Task: estimate the r²SCAN result for Sc2PSe [P4/mmm].
Answer: volume per atom 19.5 A^3/atom

Q: What does r2SCAN+rVV10 give for SrLaAgSe3 [Pnma]?
A: The lanthanum electric field gradient (Vzz) is 2.92 ×10²¹ V/m², the (Vxx − Vyy)/Vzz at the La site is 0.64, the La NQCC (absolute value) is 14.6 MHz and the highest-frequency La NQR line is 2.99 MHz.

Q: What does r2SCAN+rVV10 with HSE06 band edges give for Sn(Se) in Sn2TeSe6 [C2/m, no. 12] (on the 4i (0.5, 0, 0.74) site) (remark: further charges may be stable)?
A: The (4+/2+) defect level above the top of the valence band is 0.32 eV, the (4+/2+) defect level below the bottom of the conduction band is 0.28 eV, the (2+/0) defect level above the top of the valence band is 0.49 eV and the (2+/0) defect level below the bottom of the conduction band is 0.10 eV.

Task: estimate the r2SCAN+rVV10 with HSE06 band edges result for the YZn(100) (Pm-3m)/Ge(100) (Fd-3m) interface (remark: this method failed a lab check: a barrier's change between two metals on one substrate).
Answer: n-SBH 0.71 eV and p-SBH -0.04 eV

Q: What does HSE06 give for ruthenium monosilicide [Pnma, no. 62] (constrained to the PtSi lattice)?
A: The softest optical mode frequency at q = 0 (negative if unstable) is 98.09 1/cm.

Task: estimate the r²SCAN result for LaAg2O4 [C2/c] (at 300 K).
Answer: lattice contribution to the thermal conductivity along a within one grain of size 100 nm 6.4 W/(m·K), lattice thermal conductivity κL of an individual 100 nm crystallite along the b axis 6.4 W/(m·K) and grain-interior phonon thermal conductivity parallel to c at 100 nm grain size 6.3 W/(m·K)

Task: estimate the r²SCAN result for Sr2Mg6Si3 [P-62m].
Answer: strontium electric field gradient (Vzz) -1.24 ×10²¹ V/m², (Vxx − Vyy)/Vzz at the Sr site 0.00, Sr NQCC (absolute value) 9.17 MHz, highest-frequency Sr NQR line 1.53 MHz, silicon electric field gradient (Vzz) -1.62 ×10²¹ V/m² and (Vxx − Vyy)/Vzz at the Si site 0.86

Task: estimate the HSE06+D3(BJ) result for ordered Al0.75Ga0.25Te0.5Se0.25S0.25 [Cm, no. 8] (remark: doubtful).
Answer: average electron effective mass 0.37 m0